formula, symmetry, system, experimental value, theory, remark, result
(Cu₀.₇₅In₀.₂₅)₂O, "Pn3̄m, cubic", configurationally random alloy, -, r2SCAN meta-GGA, "The cell didn't keep the structure that is given, since its atoms moved up to 1.4 Å from their sites, so its values are those of a distorted form", energy of formation -0.50 eV per atom
Ba2SmBiO6, R-3, -, -, r2SCAN meta-GGA, -, volume 16.4 Å³ per atom
Ti₃NbMn₄, "Pmmm, orthorhombic", -, -, r2SCAN meta-GGA, -, shear modulus 65.6 GPa; Young's modulus 167 GPa; Poisson ratio 0.28; density 6.90 g/cm³; hydrostatic bulk modulus 125 GPa; universal anisotropy index 0.59
PbSi7C8, R3m, -, -, r2SCAN meta-GGA, -, energy of formation -0.01 eV per atom
MnPtBe2, Fm-3m, (210) surface, -, r2SCAN meta-GGA, -, surface energy 2.12 J/m²
Sn₅Se₆, "C2/m, monoclinic", -, -, r²SCAN+rVV10, -, bulk modulus 45 GPa
NaCa₃RhO₆, "R3̄c, rhombohedral", -, -, r2SCAN meta-GGA, -, mean electron mass 7.60 electron masses
ordered Sn₀.₂₅Ge₀.₇₅P, "R3̄m, rhombohedral", -, -, rev-vdW-DF2, -, energy relative to the C2/m order 5.254 meV/atom
MgSnTeO₆, "P3̄1c, trigonal", -, -, r2SCAN meta-GGA, -, mean electron mass 0.30 electron masses
Mg₈PdZn₂, "C2/m, monoclinic", -, -, r2SCAN meta-GGA, -, plasma frequency 5.99 eV; rms Fermi velocity 9.77 ×10⁵ m/s; resistivity times mean free path 14.1 ×10⁻¹⁶ Ω m²; lowest plasma frequency 5.61 eV; highest plasma frequency 6.41 eV; resistivity times mean free path along best axis 12.1 ×10⁻¹⁶ Ω m²
CsCl-type SrTe, "Pm3̄m, cubic", -, -, DFT-LDA, -, median energy of the optical transitions 4.066 eV; hole mass (harmonic mean over directions) 0.261 m_e
Ga2Te5, I4/m, at 600 K, -, r²SCAN+rVV10, -, lattice thermal conductivity 1.5 W/(m K); isotopically pure lattice thermal conductivity 1.5 W/(m K); lattice thermal conductivity in 100 nm grains 1.1 W/(m K); lattice thermal diffusivity 1.2 mm²/s; isochoric heat capacity 1.31 MJ/(m³ K); heat capacity weighted anharmonic linewidth percent of frequency 3.0
wurtzite ZnSe, "P6₃mc, hexagonal", uniaxial strain ε = -0.5% along [112̄0], "unstrained ZnSe (wurtzite, P63mc): band gap = 2.8 eV (300 K, direct)", PBE0, -, calculated band gap 3.08 eV
Ga replacing Al or In at the interface of In₀.₅Al₀.₅As grown on InP(001), -, 1.43×10¹⁴/cm², -, HSE06 hybrid DFT, -, segregation energy (from the interior of InP) -0.03 eV; segregation energy (from the interior of In0.5Al0.5As) -0.05 eV; partition energy (inside In0.5Al0.5As less inside InP) 0.03 eV; shift of the band offsets (In0.5Al0.5As less InP) 0.00 eV
Pt₂Ni₂AgIrAl₆, "I4mm, tetragonal", -, -, r2SCAN meta-GGA, -, energy of formation -0.71 eV per atom
ordered Li₃Sb₀.₅As₀.₅, "P4/nmm, tetragonal", 2/2 SL, -, GGA-PBEsol, -, elastic Debye temperature 407.1 K
CaAl₂As₂O₇, "R32, rhombohedral", -, -, r2SCAN meta-GGA, -, field gradient Vzz (Ca) -1.60 ×10²¹ V/m²; field gradient's asymmetry (Ca) 0.00; quadrupole coupling size (Ca) 1.58 MHz; highest NQR line (Ca) 0.338 MHz; field gradient Vzz (Al) -1.45 ×10²¹ V/m²; field gradient's asymmetry (Al) 0.00
Zn₂SnSe₄, "P4̄2m, tetragonal", -, -, PET-MAD-S 1.6 (machine-learned potential), -, shear modulus (Hill average) 24.58 GPa; Young's modulus (Hill average) 61.68 GPa; elastic constant C11 61.30 GPa; elastic constant C12 27.47 GPa; elastic constant C13 34.27 GPa; elastic constant C33 63.95 GPa
CaCu₂Al₅, "Immm, orthorhombic", -, -, r2SCAN meta-GGA, -, quadrupole coupling size (Cu) 1.45 MHz; highest NQR line (Cu) 0.740 MHz
TaNiCo₄, "F4̄3m, cubic", -, -, PET-OMat-S (machine-learned potential), -, longitudinal speed of sound in a polycrystal 5.091 km/s; transverse speed of sound in a polycrystal 2.622 km/s; elastic Debye temperature 382.3 K
Pd₆P, "P2₁/c, monoclinic", -, -, r2SCAN meta-GGA, -, states at the Fermi level per eV per atom of its element (Pd 4d) 0.36; states at the Fermi level per eV per atom of its element (P 3p) 0.37
K₂Al₂Po₃Te, "Fmm2, orthorhombic", -, -, DFT-LDA, -, volume 31.7 Å³ per atom
Mn₂CrSi, "Fm3̄m, cubic", -, -, r2SCAN meta-GGA, elastically unstable, density 5.83 g/cm³
KTl, P63/mmc, -, -, r2SCAN meta-GGA, -, reflectance (450 nm) 43 %; reflectance (550 nm) 66 %; reflectance (633 nm) 65 %; reflectance (650 nm) 64 %